When MgFeCl6 (R-3) (spins alternating (10-10) planes) is calculated with PBEsol, the density of states within about 0.4 eV of the Fermi level is 0.506 states/eV per atom, the largest spin moment on one atom is 1.650 μB and the energy relative to the ferromagnetic start is 15.34 meV per Fe atom. We ran PBEsol on Au4 Rh3 Ru1 (No. 21) and found that its density of states within about 0.4 eV of the Fermi level is 1.372 states/eV per atom, its shear modulus (Hill average) is 66.31 GPa, its Young's modulus (Hill average) is 181.7 GPa, its highest zone-centre vibration of the computed cell is 209.7 cm⁻¹, its energy of mixing from RhAu and RuAu in the I41/amd structure is 10.18 meV/atom and its Poisson's ratio (Hill average) is 0.370. We ran HSE06+D3(BJ) on Pt5 S1 Se8 Te1 (No. 156) ((0001) in-plane biaxial strain of +1%) and found that its density of states within about 0.4 eV of the Fermi level is 0.235 states/eV per atom. When neutral Sc on the Zr site in Mg1 Sc1 Zr1 (No. 129) (24-site supercell) is calculated with HSE06, the density of states within about 0.4 eV of the Fermi level is 0.726 states/eV per atom. When a neutral Y monovacancy (12-fold site) in Pt5 Si2 Y2 (No. 123) (36-site supercell) is calculated with r²SCAN+SOC, the density of states within about 0.4 eV of the Fermi level is 0.402 states/eV per atom. When Ge4 Pd3 Rh1 (No. 6) is calculated with HSE06, the density of states within about 0.4 eV of the Fermi level is 0.216 states/eV per atom. When Mg3Pt2Au (P4/mmm) is calculated with r²SCAN+SOC, the density of states within about 0.4 eV of the Fermi level is 0.242 states/eV per atom. We ran r²SCAN+D3(BJ) on AuCu5 (P-62m) and found that its density of states within about 0.4 eV of the Fermi level is 0.293 states/eV per atom. We ran optPBE-vdW on SnCo3Ge2 (P6/mmm) and found that its density of states within about 0.4 eV of the Fermi level is 0.547 states/eV per atom. We ran optB88-vdW on AuAgIn (I4mm) and found that its density of states within about 0.4 eV of the Fermi level is 0.281 states/eV per atom. We ran WC on Mo3Co4Ni5 (P4/mmm) (-0.75% uniaxial strain along [110]) and found that its density of states within about 0.4 eV of the Fermi level is 1.297 states/eV per atom. When Au1 Mg2 Pt5 (No. 55) is calculated with r²SCAN-L, the density of states within about 0.4 eV of the Fermi level is 0.747 states/eV per atom. When substitutional Pt on the Ta site in rock-salt TaC (1 of 16 replaced) is calculated with r²SCAN+SOC, the density of states within about 0.4 eV of the Fermi level is 0.336 states/eV per atom. We ran HSE12s on a neutral Sn-on-Ag antisite in AgAuSn (F-43m) (24-atom cell) and found that its density of states within about 0.4 eV of the Fermi level is 0.326 states/eV per atom. When substitutional Ru on the In site in In1 Ni3 (No. 221) (25% Ru-doped) is calculated with LDA, the density of states within about 0.4 eV of the Fermi level is 1.216 states/eV per atom, the spin polarisation near the Fermi level is -6.55 %, the net spin moment of the cell is 2.102 μB and the largest spin moment on one atom is 0.554 μB. We ran optB88-vdW on As2 Bi3 La6 Sb1 (No. 12) ((010) in-plane biaxial strain of -1%) and found that its density of states within about 0.4 eV of the Fermi level is 0.214 states/eV per atom.